When EuGaTeO6 (P-31c) is calculated with r2SCAN, the mean atomic volume is 12.7 Å^3/atom.
We ran r²SCAN+rVV10 on ordered MgSe0.2S0.8 (I4/mmm) and found that its mean atomic volume is 18.1 Å^3/atom.